Computed values

Calculations on tetragonal strontium molybdate (P4/nbm) with r2SCAN+rVV10 yield a cell volume V (12 atoms) of 171.2 Å³. Calculations on hexagonal CdMoF6 (P63/mmc) with DFT (r2SCAN) yield a cell volume V of 251.4 Å³, a number of atoms in the cell of 16 and a volume per atom of 15.72 Å³. With MS2, we obtain for cubic NaCaCdSb (F-43m) a cell volume V of 430.4 Å³ and a number of atoms in the cell of 16. Calculations on Ta2V2TiC5 (I4/mmm) with DFT (r2SCAN) yield a cell volume V (20 atoms) of 203.9 Å³. With r2SCAN+rVV10, we obtain for rhombohedral Ge2TeSe (R3m) a cell volume V (hexagonal axes) of 300.4 Å³ and a number of formula units Z of 3. Calculations on tetragonal Cs2SnTe5 (I4/mcm) with DFT (r2SCAN) yield a cell volume V (Z = 4) of 1326 Å³ and a volume per atom of 41.43 Å³. Calculations on NiSi (Pmmn) with PET-OMat-S (machine-learned potential) yield a cell volume V of 46.26 Å³ and a number of atoms in the cell of 4. With DFT-PBE, we obtain for Sn (P63/mmc) a cell volume V of 291.6 Å³, a number of atoms in the cell of 8 and a volume per atom of 36.45 Å³. Calculations on In3Ga3As4Sb2 (P3m1) with DFT (r2SCAN) yield a cell volume V of 332.7 Å³ and a number of formula units Z of 1. Calculations on Rh3Co5 (Pmm2) with MACE-MPA-0 (machine-learned potential) yield a cell volume V of 98.86 Å³ and a number of formula units Z of 1. Calculations on spinel CuIn5S8 with DFT (r2SCAN) yield a cell volume V (56 atoms) of 1235 Å³ and a volume per atom of 22.06 Å³. With PET-OMat-S (machine-learned potential), we obtain for tetragonal Al4P3Sb (P-4m2) a cell volume V (8 atoms) of 183.4 Å³.